Calculated properties

cubic ZrCdF6 (Fm-3m), free carriers (electrons) by r2SCAN + spin-orbit coupling → thermopower at 900 K for a doping level of 1e+18 cm⁻³ -598 uV/K, thermopower at 900 K for a doping level of 1e+19 cm⁻³ -400 uV/K, thermopower at 900 K for a doping level of 1e+20 cm⁻³ -212 uV/K, thermopower at 900 K for a doping level of 1e+21 cm⁻³ -79 uV/K
BaC2O2N2 (R-3c), electrons by r2SCAN + spin-orbit coupling → thermopower at 900 K for a doping level of 1e+18 cm⁻³ -783 uV/K, thermopower at 900 K for a doping level of 1e+19 cm⁻³ -584 uV/K, thermopower at 900 K for a doping level of 1e+20 cm⁻³ -386 uV/K, thermopower at 900 K for a doping level of 1e+21 cm⁻³ -192 uV/K
triclinic TlC3H2S (P-1), free carriers (electrons) by r2SCAN + spin-orbit coupling → thermopower at 900 K for a doping level of 1e+18 cm⁻³ -688 uV/K, thermopower at 900 K for a doping level of 1e+19 cm⁻³ -490 uV/K, thermopower at 900 K for a doping level of 1e+20 cm⁻³ -298 uV/K, thermopower at 900 K for a doping level of 1e+21 cm⁻³ -126 uV/K
trigonal Bi2Te3 (P-3m1), valence-band holes by HSE06 + spin-orbit coupling → thermopower at 900 K for a doping level of 1e+18 cm⁻³ -36 uV/K, thermopower at 900 K for a doping level of 1e+20 cm⁻³ 146 uV/K, thermopower at 900 K for a doping level of 1e+21 cm⁻³ 121 uV/K